DFT results

Crystal & Space group & Theory & Result \\
\hline
Zr$_5$SiSb$_2$ & I4/mcm & DFT-r2SCAN & ⟨q$_{Bader}$⟩(Zr) 1.02 e; ⟨q$_{Bader}$⟩(Si) -1.70 e; ⟨q$_{Bader}$⟩(Sb) -1.71 e \\
Y9In3N2 & P-3m1 & DFT-r2SCAN & ⟨q$_{Bader}$⟩(Y) 1.34 e; ⟨q$_{Bader}$⟩(In) -2.40 e; ⟨q$_{Bader}$⟩(N) -2.11 e \\
Ni$_2$Pt$_6$Al & C2/m & DFT-r2SCAN & ⟨q$_{Bader}$⟩(Ni) 0.44 e; ⟨q$_{Bader}$⟩(Pt) -0.52 e; ⟨q$_{Bader}$⟩(Al) 2.21 e \\
BaPdBi$_2$ & Cmmm & r²SCAN+rVV10 & ⟨q$_{Bader}$⟩(Ba) 1.24 e; ⟨q$_{Bader}$⟩(Pd) -0.65 e; ⟨q$_{Bader}$⟩(Bi) -0.30 e \\
Sr2CuGe2O7 & P-421m & DFT-r2SCAN & ⟨q$_{Bader}$⟩(Sr) 1.68 e; ⟨q$_{Bader}$⟩(Cu) 1.21 e; ⟨q$_{Bader}$⟩(Ge) 2.40 e; ⟨q$_{Bader}$⟩(O) -1.34 e \\
BaSr$_2$Zn$_2$Ga$_2$ & R-3m & r²SCAN+rVV10 & ⟨q$_{Bader}$⟩(Ba) 1.20 e; ⟨q$_{Bader}$⟩(Sr) 1.07 e; ⟨q$_{Bader}$⟩(Zn) -0.56 e; ⟨q$_{Bader}$⟩(Ga) -1.11 e \\
Ca$_3$Ag$_3$Au$_2$ & P-62m & DFT-r2SCAN & ⟨q$_{Bader}$⟩(Ca) 1.41 e; ⟨q$_{Bader}$⟩(Ag) -0.56 e; ⟨q$_{Bader}$⟩(Au) -1.28 e \\
B2O3 & C2/m & r²SCAN+rVV10 & ⟨q$_{Bader}$⟩(B) 2.45 e; ⟨q$_{Bader}$⟩(O) -1.63 e \\
Hf$_4$MnPd & P4/mmm & DFT-r2SCAN & ⟨q$_{Bader}$⟩(Hf) 0.66 e; ⟨q$_{Bader}$⟩(Mn) -0.76 e; ⟨q$_{Bader}$⟩(Pd) -1.50 e \\
Dy$_2$InGe$_2$ & P4/mbm & DFT-r2SCAN & ⟨q$_{Bader}$⟩(Dy) 1.47 e; ⟨q$_{Bader}$⟩(In) -0.35 e; ⟨q$_{Bader}$⟩(Ge) -1.29 e \\
Ca$_3$LaMg$_4$ & P4/mmm & DFT-r2SCAN & ⟨q$_{Bader}$⟩(Ca) 1.20 e; ⟨q$_{Bader}$⟩(La) 0.67 e; ⟨q$_{Bader}$⟩(Mg) -1.07 e \\
Se2F & P1 & r²SCAN+rVV10 & ⟨q$_{Bader}$⟩(Se) 0.34 e; ⟨q$_{Bader}$⟩(F) -0.69 e \\
Zr$_5$AuIn$_4$ & P4/mmm & DFT-r2SCAN & ⟨q$_{Bader}$⟩(Zr) 0.99 e; ⟨q$_{Bader}$⟩(Au) -1.43 e; ⟨q$_{Bader}$⟩(In) -0.87 e \\
BaPt$_3$Ga$_2$ & P6/mmm & DFT-r2SCAN & ⟨q$_{Bader}$⟩(Ba) 1.32 e; ⟨q$_{Bader}$⟩(Pt) -0.84 e; ⟨q$_{Bader}$⟩(Ga) 0.59 e \\
LaIrGa$_4$ & Cmcm & DFT-r2SCAN & ⟨q$_{Bader}$⟩(La) 1.44 e; ⟨q$_{Bader}$⟩(Ir) -1.50 e; ⟨q$_{Bader}$⟩(Ga) 0.02 e \\
Y$_2$Mg$_3$Zn$_3$ & R3m & DFT-r2SCAN & ⟨q$_{Bader}$⟩(Y) 1.35 e; ⟨q$_{Bader}$⟩(Mg) 1.08 e; ⟨q$_{Bader}$⟩(Zn) -1.98 e \\
Cu$_8$Ga$_3$ & C2/m & DFT-r2SCAN & ⟨q$_{Bader}$⟩(Cu) -0.09 e; ⟨q$_{Bader}$⟩(Ga) 0.23 e \\
La$_6$P$_5$F & C2/m & r²SCAN+rVV10 & ⟨q$_{Bader}$⟩(La) 1.64 e; ⟨q$_{Bader}$⟩(P) -1.79 e; ⟨q$_{Bader}$⟩(F) -0.90 e \\
Y2PtZn & P21/m & DFT-r2SCAN & ⟨q$_{Bader}$⟩(Y) 1.62 e; ⟨q$_{Bader}$⟩(Pt) -2.27 e; ⟨q$_{Bader}$⟩(Zn) -0.98 e \\
Zr3Mn2 & C2/c & DFT-r2SCAN & ⟨q$_{Bader}$⟩(Zr) 0.77 e; ⟨q$_{Bader}$⟩(Mn) -1.15 e \\
KLiSe$_2$ & I-42d & r²SCAN+rVV10 & ⟨q$_{Bader}$⟩(K) 0.83 e; ⟨q$_{Bader}$⟩(Li) 0.87 e; ⟨q$_{Bader}$⟩(Se) -0.85 e \\
V$_{14}$MoAl & P4/mmm & DFT-r2SCAN & ⟨q$_{Bader}$⟩(V) 0.11 e; ⟨q$_{Bader}$⟩(Mo) -1.06 e; ⟨q$_{Bader}$⟩(Al) -0.43 e \\
YNiRu$_2$C & P4/mmm & DFT-r2SCAN & ⟨q$_{Bader}$⟩(Y) 1.63 e; ⟨q$_{Bader}$⟩(Ni) 0.02 e; ⟨q$_{Bader}$⟩(Ru) -0.28 e; ⟨q$_{Bader}$⟩(C) -1.09 e \\
La$_3$AuIn$_3$Ge$_2$ & P-62m & DFT-r2SCAN & ⟨q$_{Bader}$⟩(La) 1.39 e; ⟨q$_{Bader}$⟩(Au) -1.29 e; ⟨q$_{Bader}$⟩(In) -0.09 e; ⟨q$_{Bader}$⟩(Ge) -1.31 e \\
CaRhSn & P-62m & DFT-r2SCAN & ⟨q$_{Bader}$⟩(Ca) 1.35 e; ⟨q$_{Bader}$⟩(Rh) -1.28 e; ⟨q$_{Bader}$⟩(Sn) -0.07 e \\
MgAl & Cmcm & DFT-r2SCAN & ⟨q$_{Bader}$⟩(Mg) 1.44 e; ⟨q$_{Bader}$⟩(Al) -1.44 e \\
Ca$_3$VI$_8$ & R-3m & r²SCAN+U+rVV10 & ⟨q$_{Bader}$⟩(Ca) 1.51 e; ⟨q$_{Bader}$⟩(V) 1.24 e; ⟨q$_{Bader}$⟩(I) -0.72 e \\
LaIrBN & P4/nmm & DFT-r2SCAN & ⟨q$_{Bader}$⟩(La) 1.79 e; ⟨q$_{Bader}$⟩(Ir) -0.69 e; ⟨q$_{Bader}$⟩(B) 0.88 e; ⟨q$_{Bader}$⟩(N) -1.98 e \\
Y$_6$ReO$_{12}$ & R-3 & DFT-r2SCAN & ⟨q$_{Bader}$⟩(Y) 2.24 e; ⟨q$_{Bader}$⟩(Re) 2.87 e; ⟨q$_{Bader}$⟩(O) -1.36 e \\
RuIrBi$_6$ & C2/m & r²SCAN+rVV10 & ⟨q$_{Bader}$⟩(Ru) -0.45 e; ⟨q$_{Bader}$⟩(Ir) -0.82 e; ⟨q$_{Bader}$⟩(Bi) 0.21 e \\
BiMg2O2(PO4) & Cmcm & DFT-r2SCAN & ⟨q$_{Bader}$⟩(Bi) 1.91 e; ⟨q$_{Bader}$⟩(Mg) 1.77 e; ⟨q$_{Bader}$⟩(P) 3.89 e; ⟨q$_{Bader}$⟩(O) -1.56 e \\
Sc$_8$C$_3$N & R-3m & DFT-r2SCAN & ⟨q$_{Bader}$⟩(Sc) 1.44 e; ⟨q$_{Bader}$⟩(C) -2.33 e; ⟨q$_{Bader}$⟩(N) -2.02 e \\